MgTiIrGa (space group F-43m); r2SCAN meta-GGA; Mg root mean square displacement (1D RMSD) at 298 K 0.088 Å; Ti root mean square displacement (1D RMSD) at 298 K 0.068 Å; Ir root mean square displacement (1D RMSD) at 298 K 0.067 Å; Ga root mean square displacement (1D RMSD) at 298 K 0.077 Å
O7 P2 Rb2 Sr1 (space group C2/c); r2SCAN meta-GGA; Rb root mean square displacement (1D RMSD) at 298 K 0.142 Å; Sr root mean square displacement (1D RMSD) at 298 K 0.094 Å; P root mean square displacement (1D RMSD) at 298 K 0.093 Å; O root mean square displacement (1D RMSD) at 298 K 0.131 Å
orthorhombic MnFeP; r2SCAN meta-GGA; Mn root mean square displacement (1D RMSD) at 298 K 0.071 Å; Fe root mean square displacement (1D RMSD) at 298 K 0.057 Å; P root mean square displacement (1D RMSD) at 298 K 0.061 Å
Cd1 K1 Na1 O2 (space group C2/c); r2SCAN meta-GGA; K root mean square displacement (1D RMSD) at 298 K 0.169 Å; Na root mean square displacement (1D RMSD) at 298 K 0.128 Å; Cd root mean square displacement (1D RMSD) at 298 K 0.119 Å; O root mean square displacement (1D RMSD) at 298 K 0.130 Å
double perovskite Sr2DyNbO6; r2SCAN meta-GGA; Sr root mean square displacement (1D RMSD) at 298 K 0.088 Å; Dy root mean square displacement (1D RMSD) at 298 K 0.063 Å; Nb root mean square displacement (1D RMSD) at 298 K 0.058 Å; O root mean square displacement (1D RMSD) at 298 K 0.092 Å
Gd2 O9 W2 (space group P21/c); r2SCAN meta-GGA; Gd root mean square displacement (1D RMSD) at 298 K 0.074 Å; W root mean square displacement (1D RMSD) at 298 K 0.060 Å; O root mean square displacement (1D RMSD) at 298 K 0.082 Å
Au1 Co1 O2 (space group R-3m); r²SCAN+U; Co root mean square displacement (1D RMSD) at 298 K 0.052 Å; Au root mean square displacement (1D RMSD) at 298 K 0.064 Å; O root mean square displacement (1D RMSD) at 298 K 0.063 Å
CrNb2S6 (space group C2/m); r²SCAN+rVV10; Cr root mean square displacement (1D RMSD) at 298 K 0.091 Å; Nb root mean square displacement (1D RMSD) at 298 K 0.114 Å; S root mean square displacement (1D RMSD) at 298 K 0.094 Å